DFT results

r2SCAN with HSE06 band edges predicts that interstitial Y in Y2O2Te (I4/mmm) (in the growth that favours it most) (remark: further charges may be stable) has a formation energy with Fermi level in mid gap of 4.21 eV. r²SCAN gives a (110) slab of A-site-ordered perovskite Ru4Cu3LaO12 (top layer half a plane of O, then 2 O and O and, on the other side, top layer half a plane of O, then O) a mean surface energy of 1.54 J/m² and a mean tensile surface stress averaged over directions of 1.6 N/m. r²SCAN gives a (001) surface slab of TaHfSi (about 7 Å thick (on the ordered crystal's own axes), with Ti for the outermost Hf) a density of states within about 0.2 eV of the Fermi level of 0.682 states/eV per atom. HSE predicts that orthorhombic NiCu2O3 (Pmmn) has an electronic permittivity of 5.46, a refractive index of 2.34, a birefringence of 0.379, a reflectance below the gap of 0.161 and an electronic polarisability of 8.41 Å³ per formula unit. r²SCAN predicts that a (100) slab of tetragonal Zn2Au2Sr (P4/nmm) (6.8 Å film) (remark: doubtful: the k-mesh, or the interpolation on it, may be too coarse) has a density of states within about 0.2 eV of the Fermi level of 0.353 states/eV per atom. r2SCAN+rVV10 predicts that AlAs(110) grown on AlGaAs2(100) [zincblende (110)], fit 3 has a work of separation of 1.06 J/m², a shortest distance across of 2.46 Å and an interface dipole of 0.02 eV. r2SCAN+rVV10 gives Y2Te (Pnma) a nearest neighbours (Y–Te) of 3.11 Å. r²SCAN predicts that tetragonal Mo5Ta7 (P4/mmm) has a density of 14.33 g/cm³, an energy above competing phases of 4 meV/atom, a cohesive energy of 7.16 eV/atom and a states at Fermi level of 0.84 per eV per atom. BEEF-vdW predicts that hexagonal-diamond Ge (+3% shear strain between [0001] and [11-20]) has a lowest optical phonon at the zone centre (negative if imaginary) of 61.52 cm⁻¹. r²SCAN predicts that VAs (Cmcm) has a mean Bader charge (V) of 0.99 e and a mean Bader charge (As) of -0.99 e. r²SCAN gives La3Mg2Zn9 (Immm) an interband ε2 (0.5 eV) of 94, an interband ε2 (0.75 eV) of 52, an interband ε2 (1 eV) of 43, an interband ε2 (1.25 eV) of 35, an interband ε2 (1.5 eV) of 30 and an interband ε2 (2 eV) of 23. r2SCAN+rVV10 gives Ni2Si(100) grown on BaSi2O5(100) a shortest distance across of 2.02 Å and an interface dipole of 2.70 eV. r2SCAN+rVV10 gives trigonal BaGeTeO6 (P312) a bulk modulus of 110 GPa. rigid-ion Morse (force field) predicts that BaSr3O4 (Pm-3m) (+2% biaxial strain in the (001) plane, other dimensions held) has a lowest optical phonon at the zone centre (negative if imaginary) of 77.58 cm⁻¹. GGA-PBEsol gives rhombohedral PdPt2Co5 (R3m) (no spin) a density of states within about 0.4 eV of the Fermi level of 2.262 states/eV per atom. Experimentally, Al2O3 (Pna21) has a density of 3.72 g/cm³ (κ). Experimentally, Al2O3 (phase not stated) has a cohesive energy of 734.05 kcal/mol (enthalpy of atomisation at 298.15 K). r²SCAN gives kappa-Al2O3 an energy above hull of 25 meV/atom, a cohesive energy of 6.42 eV/atom and a density of 3.77 g/cm³. optB88-vdW gives AuAsTe (Cm) a volume of 26.1 Å³ per atom. r²SCAN predicts that RhIr5 (P4/mmm) has an electrons per atom (filled shells, Rh 4d) of 8.2, a band centre from the Fermi level (filled shells, Rh 4d) of -3.29 eV, an electrons per atom (filled shells, Ir 5d) of 7.8 and a band centre from the Fermi level (filled shells, Ir 5d) of -3.97 eV. r2SCAN+rVV10 gives monoclinic NpBa2Na3S6 (C2/m) a hole mass (along b) of 6.3 m_e, a hole mass (at 4° from a) of 9.0 m_e and a hole mass (at 4° from the normal to the ab plane) of 48 m_e. r²SCAN predicts that cubic InAu2Yb (Fm-3m) (remark: metallic, and in good metals electrons carry most of the heat) has a bulk over shear modulus of 4.25, a longitudinal sound speed of 2.88 km/s, a transverse sound speed of 1.22 km/s, a mean sound speed of 1.38 km/s, a Debye temperature of 149 K and a minimum lattice thermal conductivity of 0.39 W/(m K). r²SCAN predicts that trigonal Au2Ag3Ca4 (P-3m1) has a states at Fermi level with spin-orbit coupling of 0.43 per eV per atom. GGA-PBEsol gives tetragonal NbLuO4 (I4_1/amd) an elastic constant C13 of 90.35 GPa, an elastic constant C33 of 269.3 GPa, an elastic constant C44 of 20.37 GPa, a Poisson's ratio (Hill average) of 0.377, a longitudinal speed of sound in a polycrystal of 5.424 km/s and a transverse speed of sound in a polycrystal of 2.412 km/s. r²SCAN predicts that tetragonal PtHfBa (P4/nmm) has a field gradient Vzz (Ba) of -6.20 ×10²¹ V/m², a field gradient's asymmetry (Ba) of 0.00, a quadrupole coupling size (Ba) of 35.4 MHz, a highest NQR line (Ba) of 17.7 MHz and a field gradient's asymmetry (Hf) of 0.00. r2SCAN+rVV10 predicts that orthorhombic AgCeBaSe2S (Cmcm) has an electron effective mass of 0.87 electron masses. r²SCAN gives orthorhombic NiCu3O6 (Cmmm) a mean field temperature of 128 K. HSE predicts that rhombohedral La2OCl (R-3m) has a bulk modulus of 68 GPa. r2SCAN with HSE06 band edges predicts that Zn on W's site in Sr2ZnWO6 (P21/c) (remark: further charges may be stable; The perfect crystal gains by a distortion that a defect or a carrier set off in another calculation, so it is probably unstable at 0 K, and these numbers are for the undistorted form) has a relaxation energy (hole capture at charge -3) of 0.55 eV, a mean phonon energy (hole capture at charge -3) of 50 meV and a lower bound on the Huang Rhys factor (hole capture at charge -3) of 11.1. DD-RSH-CAM gives Li-site Ho in orthorhombic Li2OHI (Pnma) (remark: 4f levels left out) a transition level above valence band (+2/+1) of 4.66 eV, a transition level below conduction band (+2/+1) of 2.67 eV, a transition level above valence band (+1/0) of 5.80 eV, a transition level below conduction band (+1/0) of 1.53 eV and a transition level above valence band (0/-1) of 6.35 eV. WC gives a (10-10) slab of hexagonal Ni2W (P6/mmm) (14.0 Å film) a density of states within about 0.2 eV of the Fermi level of 0.838 states/eV per atom. r2SCAN+rVV10 gives monoclinic InCu2Te2S (Cc) a states at the Fermi level of 0.49 per eV per atom. r2SCAN + spin-orbit coupling predicts that electrons in rhombohedral Al4C3 (R-3m) has a Seebeck coefficient at 900 K (doping 1e+18 per cm³) of -672 μV/K, a Seebeck coefficient at 900 K (doping 1e+19 per cm³) of -474 μV/K, a Seebeck coefficient at 900 K (doping 1e+20 per cm³) of -278 μV/K and a Seebeck coefficient at 900 K (doping 1e+21 per cm³) of -96 μV/K. r²SCAN gives a (100) slab of tetragonal Ir5CoMg2B2 (P4/mbm) (top layer B, then Ir) a work function of 5.28 eV.